Simulation summary

Q: What does r2SCAN give for monoclinic Zr-Ti-In compound Zr2TiIn [C2/m]?
A: The ħω_p is 1.85 eV, the v_F,rms is 1.85 ×10⁵ m/s, the ρ_0λ product is 29.4 ×10⁻¹⁶ Ω m², the smallest intraband plasma frequency is 1.51 eV, the plasma frequency along the direction where it is highest is 2.09 eV and the resistivity × MFP along the best axis is 25.3 ×10⁻¹⁶ Ω m².

Q: What does HSE06 + SOC give for holes in Al2SnS4 [Cccm]?
A: The absolute Seebeck coefficient S(T = 300 K) at doping level N = 1e+18 cm⁻³ is 405 uV/K, the absolute Seebeck coefficient S(T = 300 K) at doping level N = 1e+19 cm⁻³ is 216 uV/K, the absolute Seebeck coefficient S(T = 300 K) at doping level N = 1e+20 cm⁻³ is 90 uV/K and the absolute Seebeck coefficient S(T = 300 K) at doping level N = 1e+21 cm⁻³ is 38 uV/K.

Task: estimate the r²SCAN+rVV10 result for a neutral Pb-site vacancy (VPb) in rhombohedral rubidium lead bismuth selenide RbPb2BiSe4 [R3m] (in the lead-rich limit).
Answer: formation enthalpy 2.63 eV

Task: estimate the r²SCAN + SOC result for tetragonal francium magnesium phosphide FrMg4P3 [P4/mmm].
Answer: SOC-corrected r2SCAN band gap 1.68 eV

Q: What does rev-vdW-DF2 give for TiSn2TaSe3S5 [Pm]?
A: The E_f is -0.77 eV atom⁻¹.

Q: What does r²SCAN+rVV10 give for RhSb3Se3S5 [Cm]?
A: The atomic volume is 23.2 Å3/atom.

Task: estimate the r²SCAN + SOC result for electrons in trigonal lanthanum gallium zirconium oxide La3Ga5ZrO14 [P321].
Answer: absolute Seebeck coefficient S(T = 300 K) at doping level N = 1e+18 cm⁻³ -396 uV/K, absolute Seebeck coefficient S(T = 300 K) at doping level N = 1e+19 cm⁻³ -206 uV/K and absolute Seebeck coefficient S(T = 300 K) at doping level N = 1e+20 cm⁻³ -66 uV/K

Q: What does r²SCAN+rVV10 shifted to the HSE06 gap give for CsRb2K2P4 [C2/m]?
A: The refractive index n (λ → ∞) is 2.73, the optical permittivity ε_opt is 7.43, the index of refraction at 589 nm is 2.18, the zero-frequency electronic birefringence Δn(0) is 0.795, the birefringence (λ = 589 nm) is 0.396 and the photon energy at which the direct absorption coefficient reaches 1 μm⁻¹ is 0.93 eV.